an estimate of Ce³⁺'s light (r2SCAN+U ΔSCF and a learned potential's force constants) gives CsBaH3 (space group Pnma) an estimated Ce³⁺ Stokes shift of 0.33 eV and an est. emission FWHM per band (Ce³⁺ doublet, 300 K) of 314 meV.